First-principles data

## strontium calcium hafnium oxide SrCaHf2O6 (#44)
r2SCAN meta-GGA results
barrier height for polarisation switching, upper bound: 88.5 meV per atom
polar double-well depth (upper bound): 88.5 meV per atom
upper bound on the ideal switching field: 327 MV/cm
energy difference ΔE (non-polar reference minus polar structure): 88.5 meV per atom

## SrB4S7 (Pmn21)
r2SCAN meta-GGA results
barrier height for polarisation switching, upper bound: 156 meV per atom
polar double-well depth (upper bound): 96.9 meV per atom
upper bound on the ideal switching field: 61.3 MV/cm
energy difference ΔE (non-polar reference minus polar structure): 96.9 meV per atom